## rhombohedral Sn$_{2}$WSiO$_{8}$ (R3m)
PET-MAD-S 1.6 (machine-learned potential) results
volume of the unit cell (hexagonal axes): 946.1 Å³
number of formula units Z: 3

## orthorhombic InGa$_{3}$As$_{2}$P$_{2}$ (Pmm2)
SCAN results
volume of the unit cell: 181.3 Å³
number of formula units Z: 1

## Ca2MgPd2 (Immm)
HSE06 results
volume of the unit cell (10 atoms): 230.6 Å³
volume per atom: 23.06 Å³

## hexagonal Ca$_{3}$ReN$_{3}$ (calcium rhenium nitride) (P6$_{3}$/m)
r2SCAN results
volume of the unit cell (Z = 2): 239.3 Å³

## tetragonal LiMn$_{2}$AgAs$_{2}$ (lithium manganese silver arsenide) (P4$_{2}$22)
r2SCAN results
volume of the unit cell (12 atoms): 222.7 Å³
volume per atom: 18.56 Å³

## tetragonal Mg$_{5}$Se$_{4}$Te (I4/m)
LDA results
volume of the unit cell: 422.0 Å³
number of formula units Z: 2
volume per atom: 21.10 Å³

## rhombohedral graphite (carbon) (R$\bar{3}$m)
LDA results
volume of the unit cell (hexagonal axes, 6 atoms): 51.54 Å³
volume per atom: 8.590 Å³

## cubic LuSmIn$_{2}$ intermetallic (Fm$\bar{3}$m)
r2SCAN results
remark: not the ground state
volume of the unit cell (Z = 4): 433.2 Å³

## tetragonal Al$_{6}$As$_{5}$Sb (P$\bar{4}$m2)
r2SCAN+D3(BJ)-ATM results
volume of the unit cell (12 atoms): 283.7 Å³

## tetragonal ZrRuPdGa intermetallic (I$\bar{4}$m2)
PBEsol results
volume of the unit cell: 124.2 Å³
number of formula units Z: 2

## B-tantalum pentoxide
r2SCAN results
volume of the unit cell: 335.4 Å³
number of formula units Z: 4

## tetragonal Sr$_{2}$Pt$_{4}$AgGe$_{3}$ (strontium platinum silver germanide) (P$\bar{4}$m2)
r2SCAN results
volume of the unit cell (10 atoms): 201.0 Å³

## Pa2SnO6 (P-1)
r2SCAN+rVV10 results
volume of the unit cell: 515.9 Å³
number of formula units Z: 4

## Co6Ge2B (Amm2)
r2SCAN results
volume of the unit cell: 192.4 Å³
number of atoms in the cell: 18

## tetragonal ordered Hf$_{0.75}$Zr$_{0.25}$O$_{2}$ (P$\bar{4}$m2)
PBEsol results
volume of the unit cell (12 atoms): 131.3 Å³

## trigonal AlNO$_{4}$ (P3$_{1}$21)
MACE-MPA-0+D3(BJ) (machine-learned potential) results
volume of the unit cell: 180.5 Å³
number of formula units Z: 3
volume per atom: 10.03 Å³